DFT results

Crystal, Symmetry, System, Functional, Remark, Result
amorphous 75.8SnO₂·24.2In₂O₃, -, -, r2SCAN+rVV10, a learned potential made the glass; this method failed its lab check; its conductivities tend to be low, κ at room temperature in the Allen-Feldman model 0.808 W/m·K; thermal diffusivity a (T = 300 K) 0.325 mm²/s
UIn₃Tl₃Se₈, "R3̄m, no. 166", -, r2SCAN+rVV10, -, E_form -0.79 eV atom⁻¹
C₁₀H₁₂P₂O₄, "P1̄, no. 2", -, HISS+SOC, -, electron band mass 1.38 m₀
ordered BaZn₂Ga₁.₅Al₀.₅, "P4̄m2, no. 115", -, r²SCAN, -, intraband plasma frequency 5.12 eV; root-mean-square Fermi velocity 7.43 ×10⁵ m/s; interconnect figure of merit ρλ 14.4 ×10⁻¹⁶ Ω m²; lowest Drude plasma frequency 4.35 eV; ħω_p (max) 5.46 eV; figure of merit ρλ along the optimal transport axis 12.4 ×10⁻¹⁶ Ω m²
ordered Hg₀.₂₅Mg₀.₇₅Se, "Amm2, no. 38", -, HSE, -, calculated band-gap energy 1.96 eV
Mg2ZrO4, C2/m, -, HSE, -, calculated band-gap energy 5.57 eV
NbYCa₂O₆, "P2₁/c, no. 14", -, r²SCAN, without LO-TO splitting, highest Γ-point phonon frequency 768 cm-1
monoclinic 6H-perovskite Ir₂CaBa₃O₉, -, "(001) surface plane, top layer BaO₃, then Ir and, on the other side, top layer Ca, then BaO₃", r²SCAN, -, mean specific surface energy 1.10 J m⁻²; average isotropic surface stress (positive = tensile) 0.2 N/m
Cs2Np2ZrSe6, C2/m, -, r2SCAN+rVV10, -, μ_0M_s 0.25 T
SnTe₂Se, "Cmcm, no. 63", -, r2SCAN+rVV10, -, average partial charge on tin by Bader partitioning 0.93 e; average partial charge on tellurium by Bader partitioning -0.03 e; average partial charge on selenium by Bader partitioning -0.86 e
BaTeS2, Imm2, -, r2SCAN+rVV10 and r2SCAN, -, "maximum e33 over all directions 0.42 C/m²; absolute value of the hydrostatic piezoelectric charge coefficient 17.6 pC/N; maximum longitudinal piezoelectric voltage coefficient 407 mV m/N; highest electromechanical coupling constant K² (thickness mode) 4.3 %; max. thickness-shear k² 12.9 %; highest transverse thin-film piezoelectric coefficient e31,f 0.61 C/m²"
Al₃YC₃, "P6₃/mmc, no. 194", -, r2SCAN shifted to the HSE06 gap, -, "calculated onset–gap separation (E_onset − E_gap) 1.15 eV; photon energy at which the direct absorption coefficient reaches 10 μm⁻¹ 2.10 eV; 589 nm absorption coefficient due to k-conserving transitions 11 per μm; ideal solar cell efficiency η (thickness L = 0.5 μm, direct absorption) 5.9 %"
ordered Mg₀.₅Zn₀.₅MoN₂, "P3̄m1, no. 164", -, r²SCAN, -, "density-of-states mass of conduction electrons 2.7 m₀; conduction band effective density of states Nc at room temperature 1.1e+20 per cm³; spacing of the two lowest CBs 0.93 eV; mh* 0.68 m₀; m*_DOS,h 0.69 m₀; effective density of states in the valence band at room temperature 1.4e+19 per cm³"
Zn₁₁CuSr, "C2/m, no. 12", -, r²SCAN, -, strontium electric field gradient (Vzz) 2.03 ×10²¹ V/m²; ηQ(Sr) 0.49; unsigned quadrupole coupling constant (QCC) of Sr 15.0 MHz; highest ν_NQR(Sr) 2.45 MHz; copper electric field gradient (Vzz) -0.48 ×10²¹ V/m²; ηQ(Cu) 0.48
V4W4Mo3, C2/m, -, r²SCAN, -, stiffness matrix element C11 383 GPa; stiffness matrix element C12 185 GPa; stiffness matrix element C13 218 GPa; stiffness matrix element C22 387 GPa; stiffness matrix element C23 211 GPa; stiffness matrix element C33 368 GPa
Sn4TeS3, Pm, -, HSE06 with spin–orbit coupling, -, thermoelectric power of the undoped crystal at 600 K with density-of-states scattering 279 uV/K; thermoelectric power of the undoped crystal at 900 K with density-of-states scattering 250 uV/K